Simulation summary

cubic U<sub>4</sub>Zn<sub>7</sub>Ge<sub>6</sub> (uranium zinc germanide) [Im-3m]
functional: DFT-PBE
cell volume (Z = 2): 632.7 Å³
volume per atom: 18.61 Å³

KAg2Cu3P2 [R-3m]
functional: DFT-PBEsol
cell volume (hexagonal axes): 436.8 Å³
number of formula units Z: 3

cubic gallium antimonide
functional: DFT-HSE06
volume of the unit cell: 231.1 Å³
number of atoms in the cell: 8

CdZnO2 [R3m]
functional: DFT-r2SCAN
unit cell volume (hexagonal axes): 333.3 Å³
number of formula units Z: 6

NbMnCo2 [P4/mmm]
functional: DFT-r2SCAN
unit cell volume: 53.28 Å³
number of formula units Z: 1
volume per atom: 13.32 Å³

orthorhombic selenium [C222<sub>1</sub>]
functional: rev-vdW-DF2
volume of the conventional unit cell (8 atoms): 225.9 Å³

hexagonal intermetallic YIr<sub>2</sub>Al<sub>3</sub> [P6/mmm]
functional: MACE-MPA-0 (machine-learned potential)
unit cell volume: 104.4 Å³
number of atoms in the cell: 6
volume per atom: 17.41 Å³

trigonal intermetallic In<sub>7</sub>Zn<sub>2</sub> [P-31m]
functional: MS-PBEl
unit cell volume (9 atoms): 214.3 Å³